When the Y 3d XPS peak of perovskite GaYO3 (reference: yttrium, in space group 194) is calculated with DFT-r2SCAN, the electron binding energy with the valence band edge Ev taken as zero is 154.87 eV, the core-level binding energy shift is -0.93 eV, the initial-state core-level shift is -3.27 eV and the final-state contribution to the core-level shift is 2.34 eV.
When the O 1s XPS peak of ZnMg3O4 (Cm, #8) is calculated with DFT-HSE06, the electron binding energy with the valence band edge Ev taken as zero is 526.67 eV.
We ran DFT-r2SCAN on the Ge 3d core level of zinc-blende GeSi (F-43m) (reference: germanium, in space group 227) and found that its electron binding energy with the valence band edge Ev taken as zero is 29.06 eV, its core-level binding energy shift is -0.30 eV, its initial-state core-level shift is -0.44 eV and its final-state contribution to the core-level shift is 0.14 eV.
We ran DFT-HSE06 on the Se 3d5/2 XPS peak of Be2ZnSe3 (Cc, #9) and found that its electron binding energy with the valence band edge Ev taken as zero is 52.73 eV.